Computed values

We ran PBE+D3(BJ) on a free-standing 2D crystal of STeW (parallel-stacked bilayer, S on top of W) and found that its bilayer binding energy is 0.602 J/m^2.
When a free-standing 2D crystal of BiSbSe$_{3}$ (two monolayers stacked with a 180° twist, selenium above antimony) is calculated with PBEsol+D3, the bilayer binding energy is 0.450 J/m^2.
We ran PBE+D3(BJ) on a free-standing 2D crystal of InS (bilayer, 180° twist, S on top of S) and found that its bilayer binding energy is 0.178 J/m^2.
When a free-standing 2D crystal of GaSe (bilayer, 180° twist, Se on top of Se) is calculated with DFT (LDA), the bilayer binding energy is 0.066 J/m^2.
We ran PET-OMAD-S+D3(BJ) (machine-learned potential) on a free-standing 2D crystal of Bi$_{2}$SeTe$_{2}$ (bilayer, 180° twist, Te on top of Te) and found that its bilayer binding energy is 0.381 J/m^2.